Q: What does GFN1-xTB (tight binding) give for CoNi₂Si₆ (Immm)?
A: The volume of the unit cell is 259.1 Å³, the number of formula units Z is 2 and the volume per atom is 14.40 Å³.

Q: What does PET-OMat-S (machine-learned potential) give for Fe₆GaTl (P4/mmm)?
A: The volume of the unit cell (8 atoms) is 105.8 Å³.

Q: What does PET-OMAD-S (machine-learned potential) give for Li₃Ge (Fm-3m)?
A: The volume of the unit cell is 235.3 Å³ and the number of formula units Z is 4.

Q: What does DFT-r2SCAN give for LaNi₅Ge₂ (Immm)?
A: The volume of the unit cell (Z = 2) is 232.6 Å³ and the volume per atom is 14.54 Å³.

Task: estimate the r2SCAN+U result for Mn₂P₃O₁₀ (P-1).
Answer: volume of the unit cell (30 atoms) 460.2 Å³

Task: estimate the r2SCAN+rVV10 result for SrLa2MgN (P4/mmm).
Answer: volume of the unit cell (5 atoms) 142.2 Å³ and volume per atom 28.44 Å³

Task: estimate the r2SCAN+rVV10 result for PtSbI (P4₂/mmc).
Answer: volume of the unit cell (12 atoms) 354.7 Å³

Task: estimate the DFT-PBEsol result for W₂Ta (Cmmm).
Answer: volume of the unit cell (12 atoms) 194.6 Å³